C1 Sn1 Ti3(001) surface (Cmcm) (top layer Ti, then C) was studied in r2SCAN, where its work function Φ equals 3.67 eV.

Al1 Fe2 Mo1(111) surface (Fm3̄m) (top layer a half layer of Al, then Fe) was studied in r2SCAN, where its work function Φ equals 4.25 eV.

Within r2SCAN, C4 Ta5 Ti1(100) surface (C2/m) (top layer Ta₂C, then TiTaC₂) is found to have a work function Φ of 4.39 eV.

Within r2SCAN, B1 Nb1 W1(041) surface (Cmcm) is found to have a work function Φ of 4.97 eV.

Mn2 Nb1 Se6(201̄) surface (C2/m) (top layer 2 Se, then Se) was studied in r²SCAN+rVV10, where its work function Φ equals 5.24 eV.

Hf3 Si4 Ti1(001) surface (Pm) (top layer a half layer of Si, then Si and Hf) was studied in r2SCAN, where its work function Φ equals 4.74 eV.

Al1 Ni1 U1(112̄1) surface (P6̄2m) (top layer Al, then Ni) was studied in r2SCAN, where its work function Φ equals 3.82 eV.

Within HSEsol, Ga1 Pd1 Sc1(112̄0) surface (P6̄m2) (8.7 Å thick) is found to have a work function Φ of 4.37 eV.

The (001) surface of MoGa2 (Fddd) was studied in r2SCAN, where its work function Φ equals 4.27 eV.

A two-dimensional crystal of Nb1 Se4 Sn1 (ε_biax = +1% in plane) was studied in PBEsol, where its work function Φ equals 5.43 eV.

Within r2SCAN, Ge2 Pd1 Sn1 Sr1(100) surface (I4mm) (top layer Ge2 Pd1 Sn1 Sr1, then Ge2 Pd1 Sn1 Sr1) is found to have a work function Φ of 3.81 eV.

A (101̄4) slab of pilsenite (Bi₄Te₃) was studied in r²SCAN+D4, where its work function Φ equals 4.34 eV.